Computed values

Crystal  Symmetry  Method  Result
Zn2HgPd5  I4/mmm, tetragonal  r2SCAN+rVV10  cell volume 236.8 Å³; number of formula units Z 2
Al4Pd2SrBa  Amm2, orthorhombic  r²SCAN  cell volume 378.7 Å³; number of formula units Z 2
γ-TiAl  P4/mmm  PBE  cell volume 32.42 Å³; number of formula units Z 1; volume per atom 16.21 Å³
SnGaAg2Sr  I4mm, tetragonal  PBEsol  cell volume 229.6 Å³; number of formula units Z 2
Ca4Sr8Ba  I4/m, tetragonal  PBEsol  cell volume (26 atoms) 1270 Å³; volume per atom 48.85 Å³
NiPtCoFe  Pmmm, orthorhombic  PBE  cell volume 50.09 Å³; number of atoms in the cell 4
CSi3O8  R3m, rhombohedral  SevenNet-l3i5+D3(BJ) (machine-learned potential)  cell volume (hexagonal axes, 36 atoms) 547.7 Å³; volume per atom 15.22 Å³
TaNbO4  Cmmm, orthorhombic  PBE  cell volume 144.1 Å³; number of atoms in the cell 12
antimony(III) selenide  C2/m, monoclinic  HSE06+D3  cell volume 516.2 Å³; number of formula units Z 4
RbPS2  Cc, monoclinic  r²SCAN  cell volume (16 atoms) 492.9 Å³
Fe4Y2Ba6O15  P2/c, monoclinic  r2SCAN+U  cell volume (54 atoms) 889.9 Å³
La2NbAsO8  I-4m2  r2SCAN+rVV10  cell volume (24 atoms) 375.1 Å³
Sn5C4Si3  P3m1, trigonal  PET-OMat-S (machine-learned potential)  cell volume 216.3 Å³; number of atoms in the cell 12; volume per atom 18.02 Å³
Ag2Co2Ba4CN  I4/mmm, tetragonal  TM  cell volume 473.9 Å³; number of atoms in the cell 20
Pb2Ta2Sc3B8  P-6m2, hexagonal  r²SCAN  cell volume 188.8 Å³; number of atoms in the cell 15; volume per atom 12.59 Å³
Hg3TeSe2  Cc, monoclinic  r²SCAN  cell volume (24 atoms) 754.3 Å³; volume per atom 31.43 Å³